formula & space group & system & functional & remark & result \\
\hline
Fe3GaGe2 & P6/mmm & - & DFT (r2SCAN) & - & absorption of a small sphere in water (400 to 700 nm) 13 μm²/μm³; absorption of a small sphere in water (700 to 1350 nm) 4.2 μm²/μm³ \\
MgZrRhCu & F$\bar{4}$3m & - & DFT (r2SCAN) & - & phonon-limited resistivity at 300 K 31.1 μΩ cm \\
CsK$_3$Br$_4$ & Cmmm & - & r2SCAN+rVV10 & - & volume 38.1 Å³/atom \\
Mo2AlB2 & P4/mbm & - & DFT (r2SCAN) & - & shear modulus 166 GPa; Young's modulus 415 GPa; Poisson ratio 0.25; density 7.38 g/cm³; hydrostatic bulk modulus 277 GPa; universal anisotropy index 0.19 \\
RhPd$_2$Pt$_6$ & C2/m & - & r2SCAN + SOC & - & magnetic anisotropy constant 2.29 MJ/m³; magnetic anisotropy energy 1.9 meV per magnetic atom; magnetic anisotropy field 19 T; magnetic hardness parameter 5.51; bound on the energy product 19 kJ/m³; spin magnetisation 0.31 T \\
Sc$_3$Ni & Cmcm & (001) plane strained biaxially by -3% & MACE-MPA-0 (machine-learned potential) & - & energy relative to the unstrained cell 9.169 meV/atom; mean in-plane stress, positive in tension -2.367 GPa \\
Rb6MnCl8 & Fm-3m & - & r2SCAN+U+rVV10 & - & other spins edge below the valence band top 0.92 eV; other spins edge above the conduction band bottom 0.20 eV \\
Ba$_2$AlGeP & P2$_1$/m & - & r2SCAN+rVV10 & - & elastic constant (C44) 20.8 GPa; elastic constant (C55) 13.8 GPa; elastic constant (C66) 14.3 GPa; elastic constant (C15) -3.5 GPa; elastic constant (C25) -2.4 GPa; elastic constant (C35) 6.6 GPa \\
Ag$_{2}$HgS$_{3}$SeSn & Cm, No. 8 & holes & r2SCAN + SOC & The undoped crystal's own electrons and holes change the coefficient by 10 μV/K or more up to 10¹⁸ per cm³ at 300 K, up to 10¹⁹ at 600 K and up to 10²⁰ at 900 K, and the second set's often at heavier doping and lower temperature too. Those values, of which some even have their sign reversed, hang on the gap, and on giving electrons and holes the same relaxation time. r2SCAN usually makes a gap too narrow. HSE06 gives these bands a gap of 0.83 eV & highest power factor over relaxation time (300 K) 16 ×10¹⁰ W/(m K² s); highest power factor over relaxation time (600 K) 43 ×10¹⁰ W/(m K² s); highest power factor over relaxation time (900 K) 62 ×10¹⁰ W/(m K² s) \\
AgCuZrS3 & Cmcm & - & hybrid DFT (HSE06) & - & calculated least direct gap 1.40 eV; calculated band gap with spin-orbit coupling 1.40 eV \\
Te$_2$Se & P6$_3$mc & at a pressure of 3 GPa & r2SCAN+D3(BJ) & - & lowest optical phonon at the zone centre (negative if imaginary) 28.18 cm⁻¹ \\
K2Zn(NH2)4 & P21/c & - & DFT (r2SCAN) & - & nearest neighbours (N–H) 1.02 Å; nearest neighbours (Zn–N) 2.03 Å; nearest neighbours (K–N) 2.78 Å \\
Y2MnSnO6 & R3 & at 600 K & r2SCAN+U & - & cubic forces at classical thermal displacements percent of harmonic 22; four phonon percent of heat carrying phonons scattering 9; tunnelling percent of conductivity 14 \\
Na3NbF8 & C2/c & - & DFT (r2SCAN) & - & calculated band gap 4.71 eV \\
MoSbS$_4$ & P3 & - & r2SCAN+rVV10 & - & energy of formation -0.56 eV/atom \\
CaRuGe & P4/nmm & - & DFT (r2SCAN) & - & permittivity at 633 nm (ε1) 3.8; permittivity at 633 nm (ε2) 14 \\
ScPtF$_6$ & P$\bar{1}$ & - & DFT (PBEsol) & - & lowest optical phonon at the zone centre (negative if imaginary) 91.16 cm⁻¹ \\
Nb2Rh2B3 & P-3 & - & DFT (r2SCAN) & - & energy of formation -0.56 eV/atom \\
HgCd$_4$S$_5$ & R3m & - & r2SCAN and r2SCAN+rVV10 & signs depend on the cell's orientation & ions' part of the Pockels coefficient (r22) 2.91 pm/V; ions' part of the Pockels coefficient (r33) -1.79 pm/V; ions' part of the Pockels coefficient (r13) 1.64 pm/V; ions' part of the Pockels coefficient (r51) 1.51 pm/V \\
CsAgCo2Br6 & C2/c & - & r2SCAN+U+rVV10 & - & largest spin moment within a sphere 2.58 μB; best other order less best altermagnet -0.7 meV per magnetic atom \\
MgHgZn$_2$S$_4$ & I$\bar{4}$ & - & HSE06, on the structure from r2SCANh, of the electrons alone, at long wavelengths & - & refractive index in HSE06 2.287; birefringence in HSE06 0.030 \\
Se$_2$S & P2$_1$ & conduction electrons & HSE06 + SOC & - & Seebeck coefficient at 600 K (doping 1e+18 per cm³) -691 μV/K; Seebeck coefficient at 600 K (doping 1e+19 per cm³) -494 μV/K; Seebeck coefficient at 600 K (doping 1e+20 per cm³) -304 μV/K; Seebeck coefficient at 600 K (doping 1e+21 per cm³) -137 μV/K \\
LaMg$_6$Sn$_2$ & P4/mmm & - & DFT (r2SCAN) & - & mean Bader charge (La) 1.43 e; mean Bader charge (Mg) 0.51 e; mean Bader charge (Sn) -2.24 e \\
LuMoO4 & C2/c & - & DFT (r2SCAN) & - & density 7.91 g/cm³; energy above competing phases 12 meV/atom; cohesive energy 6.44 eV/atom \\